Calculated properties

[r2SCAN meta-GGA] AlPt3Pd12 [P4/mmm]: Pd 4d partial density of states at the Fermi level per eV per Pd atom = 1.36, Pt 5d partial density of states at the Fermi level per eV per Pt atom = 1.65, Al 3p partial density of states at the Fermi level per eV per Al atom = 0.15
[r2SCAN meta-GGA] CrSbO4 [I-4m2], 121Sb Mössbauer spectrum: δIS (Sb, rel. to InSb) = 7.73 mm/s, eQV_zz(Sb) = 6.64 mm/s, principal EFG component Vzz at the Sb site = -15.1 ×10²¹ V/m², asymmetry parameter η of the Sb EFG tensor = 0.00
[r2SCAN meta-GGA] Cs3SrCu2S7C7N7 [I-42m]: principal EFG component Vzz at the Sr site = 0.082 ×10²¹ V/m², asymmetry parameter η of the Sr EFG tensor = 0.61, modulus of the strontium nuclear quadrupole coupling e²Qq/h = 0.603 MHz, highest pure quadrupole resonance frequency of strontium = 0.097 MHz, principal EFG component Vzz at the Cu site = 3.49 ×10²¹ V/m², asymmetry parameter η of the Cu EFG tensor = 0.19
[r2SCAN meta-GGA] RhFe15 [Pm-3m]: absorption cross section per unit volume of a small sphere in water from 400 to 700 nm = 15 μm²/μm³, absorption cross section per unit volume of a small sphere in water from 700 to 1350 nm = 6.1 μm²/μm³
[non-SCC DFTB (tight binding)] SiO2 [Ibam], (010) biaxial strain, ε = -3.6%: E_strain = 8.442 meV atom⁻¹, half-trace of the in-plane stress tensor (compression negative) = -2.949 GPa
[DFT (PBEsol)] Al6PAs5 [C222], (001) biaxial strain, ε = +1.5%: softest optical mode frequency at q = 0 (negative if unstable) = 89.18 cm^-1, κl,avg (300 K) = 41.17 W m-1 K-1, isotopically pure lattice thermal conductivity κ_pure at room temperature, averaged over x, y and z = 41.17 W m-1 K-1
[r2SCAN meta-GGA] PtMgBiO6 [P4_2nm]: N(EF) with SOC = 0.20 per eV per atom
[rVV10] chalcopyrite CuGaTe2 [I-42d]: elastic stiffness coefficient c33 = 65.6 GPa, elastic stiffness coefficient c44 = 30.9 GPa, elastic stiffness coefficient c66 = 31.5 GPa
[r2SCAN meta-GGA] hexagonal GaN, In–Ga complex (In_Ga–Ga_i) (remark: the host may rearrange around In_Ga–Ga_i(-1)): metastable (0/1-) charge transition level above the VBM = 2.39 eV
[r2SCAN meta-GGA] Pt2TiSi [Cmcm]: ε″ (interband, 3 eV) = 17, ε″ (interband, 5 eV) = 9.4
[r2SCAN meta-GGA] SnAu2Y [Fm-3m]: bare plasma frequency ωpl = 6.78 eV, rms electron group velocity at EF = 11.1 ×10⁵ m/s, ρλ = 12.0 ×10⁻¹⁶ Ω m²
[r2SCAN meta-GGA] WO(P2O7) [P21/c]: E above hull = 23 meV atom⁻¹, cohesion energy = 5.65 eV per atom, calculated density = 3.84 g/cm^3, formation energy E_f calculated with spin–orbit coupling (SOC) = -2.234 eV per atom
[HSE06 hybrid DFT] WSrON2 [P3_1]: theoretical band gap = 1.8 eV
[r2SCAN meta-GGA] Pd12La3Ca [P4/mmm]: unscreened Drude plasma frequency ħω_p = 3.96 eV, smallest principal Drude plasma energy ħω_p = 3.79 eV, energy of the lowest plasmon mode = 1.02 eV, width of the transparent region above the plasmon frequency = 0.00 eV, αs (opaque sample) = 54 %, luminous transmittance of a 10 nm thick film = 21 %
[r2SCAN meta-GGA] Sr6YScB6O18 [R-3], at 300 kelvin: ω at 50% κph accumulation = 53 cm^-1, ω at 90% κph accumulation = 195 cm^-1
[r²SCAN+rVV10] Rb2CeSnS4 [P2/m]: principal EFG component Vzz at the Sn site = 1.25 ×10²¹ V/m², asymmetry parameter η of the Sn EFG tensor = 0.68
[G0W0@r²SCAN] HfMgO3 [R-3]: offset of the lowest direct bandgap above the fundamental bandgap in one-shot GW before excitonic corrections = 0.00 eV
[r²SCAN, harmonic] Ca2Zn7Ga [P-4m2]: min. optical phonon freq. at Γ (DFT-r2SCAN, neg. if imag.) = 53 cm^-1, highest q = 0 phonon frequency from the analytic part of the r2SCAN dynamical matrix = 213 cm^-1, lowest r2SCAN phonon frequency at zone-boundary points q = G/2 (negative if imaginary) = 27 cm^-1, r2SCAN imaginary soft-mode frequency (most negative value, 0 if none) = 0 cm^-1, highest r2SCAN phonon frequency = 226 cm^-1, r²SCAN mean phonon frequency = 134 cm^-1
[RPA@r²SCAN] GeC [P-4m2]: formation energy per atom = 1.0 eV per atom
[r²SCAN+U] NpCs2O4 [I4/mmm]: E above hull = 0.0 meV atom⁻¹, calculated density = 6.57 g/cm^3
[TM] GaAgAu5 [P4/mmm] (remark: doubtful): average DOS within approximately ±0.2 eV of the Fermi level = 0.347 states/eV per atom
[r2SCAN meta-GGA] Pt2Ca3P4 [C2/m]: shear modulus μ = 51.5 GPa, Young's modulus of elasticity = 130 GPa, Poisson's ratio = 0.27, calculated density = 6.03 g/cm^3, bulk modulus B = 86.4 GPa, AU = 0.75
[r2SCAN meta-GGA] FeMn3La2Ge4 [P-4m2]: minimum iron–germanium bond distance d_min = 2.49 Å, minimum manganese–germanium bond distance d_min = 2.49 Å, minimum lanthanum–germanium bond distance d_min = 3.27 Å
[r2SCAN meta-GGA] NbMn2Si [Fm-3m]: on-site magnetic moment m_Mn = 3.16 Bohr magnetons, on-site magnetic moment m_Nb = -0.81 Bohr magnetons, on-site magnetic moment m_Si = -0.05 Bohr magnetons